Simulation summary

At the r2SCAN level, L21 Fe2TiSb shows a unit-cell volume of 223.0 Å³ and a number of atoms in the cell of 16.

According to MACE-MPA-0 (machine-learned potential), gamma-CuTi-type ZrAg (remark: doubtful: it relaxed to a cell whose proportions differ from the given one's by over 8%) has a cell volume (4 atoms) of 80.39 Å³ and a volume per atom of 20.10 Å³.

At the r2SCAN level, La9AlSn2 [P4/mmm, no. 123] shows a conventional cell volume (12 atoms) of 381.8 Å³.

At the r2SCAN level, Ag3RhF8 [C222, no. 21] shows a cell volume of 397.7 Å³ and a number of atoms in the cell of 24.

At the HSE06 level, Ga3AlN3As [Pm, no. 6] shows a unit cell volume (8 atoms) of 108.1 Å³.

According to r2SCAN, SrMg2Pd [Cmcm, no. 63] has a cell volume (Z = 4) of 406.4 Å³ and a volume per atom of 25.40 Å³.

According to PET-OMAD-S (machine-learned potential), rock-salt ZnS [Fm-3m] has a unit cell volume (Z = 4) of 126.4 Å³.

According to PBEsol, CsRbCdSnCl6 [R3] has a cell volume V (hexagonal axes, Z = 3) of 905.8 Å³.

According to SevenNet-0 (machine-learned potential), KLiF2 [R-3m, no. 166] has a cell volume (hexagonal axes, 12 atoms) of 262.9 Å³.

According to r2SCAN, Ru2Ni2SnGeSi2 [Pm, no. 6] has a unit cell volume of 114.9 Å³, a number of atoms in the cell of 8 and a volume per atom of 14.36 Å³.

According to r2SCAN, SrGa2P2 [P63/mmc, no. 194] has a unit cell volume of 223.6 Å³ and a number of atoms in the cell of 10.

According to MS1, Ni2CoAl4 [P4/mmm] has a unit cell volume (Z = 1) of 91.88 Å³.

At the r2SCAN level, NaLaGeS4 [P21, no. 4] shows a unit-cell volume of 363.3 Å³ and a number of formula units Z of 2.

At the LDA level, ScNbO4 [P-4m2] shows a conventional cell volume of 61.63 Å³ and a number of atoms in the cell of 6.

At the SevenNet-l3i5 (machine-learned potential) level, NbNiSi [Pnma, no. 62] shows a volume of the unit cell of 163.8 Å³, a number of formula units Z of 4 and a volume per atom of 13.65 Å³.

At the PBEsol level, Pb3ZnS4 [Pmm2, no. 25] shows a unit cell volume (Z = 1) of 195.1 Å³ and a volume per atom of 24.38 Å³.

At the r2SCAN level, Ba2CaB2Se5S [P1, no. 1] shows a unit cell volume of 298.0 Å³ and a number of formula units Z of 1.

According to PBEsol, NbWGe2Si2 [Cmmm, no. 65] has a unit cell volume (12 atoms) of 175.5 Å³ and a volume per atom of 14.63 Å³.

According to PBE, MgCoPCl [I-4m2, no. 119] (remark: not the ground state) has a volume of the unit cell of 289.8 Å³ and a number of formula units Z of 4.

According to PET-OMat-S (machine-learned potential), InAlPAs [P3m1, no. 156] has a unit cell volume of 99.64 Å³ and a number of formula units Z of 1.

According to LDA, YCuMnGe2 [I-4m2, no. 119] has a conventional cell volume of 160.6 Å³ and a number of formula units Z of 2.

At the SevenNet-l3i5 (machine-learned potential) level, TiIrO4 [Cmmm] shows a unit cell volume of 130.6 Å³, a number of formula units Z of 2 and a volume per atom of 10.88 Å³.

According to r2SCAN, BeHg4S3Te2 [R3m] has a unit cell volume (hexagonal axes) of 812.8 Å³ and a number of atoms in the cell of 30.

According to PET-OMat-S (machine-learned potential), Ti2TaAlC2 [P63mc, no. 186] has a conventional cell volume of 155.9 Å³, a number of atoms in the cell of 12 and a volume per atom of 12.99 Å³.

According to vdW-DF3-opt1, Sn2HfF8 [C2/m, no. 12] has a cell volume V of 367.0 Å³ and a number of atoms in the cell of 22.

At the LDA level, Cd4ZnS4Te [Imm2] shows a unit cell volume (20 atoms) of 495.3 Å³.

At the PET-OMat-S (machine-learned potential) level, Co3Al [I4/mmm, no. 139] shows a unit cell volume (8 atoms) of 91.09 Å³.

At the HISS level, Nb4W2RhCu [R-3m] shows a cell volume V (hexagonal axes) of 386.5 Å³ and a number of formula units Z of 3.

At the PBEsol level, MgHg5Te6 [P3m1] shows a unit cell volume (Z = 1) of 413.5 Å³.

At the r2SCAN level, V2WO8 [P2] shows a volume of the conventional unit cell of 141.3 Å³, a number of formula units Z of 1 and a volume per atom of 12.85 Å³.

According to PBEsol, BaTiO3 [C2221] has a unit cell volume (Z = 12) of 781.3 Å³.

At the r²SCAN+U level, SrTi2Nb2O6 [P4/mmm] shows a unit cell volume (11 atoms) of 134.6 Å³.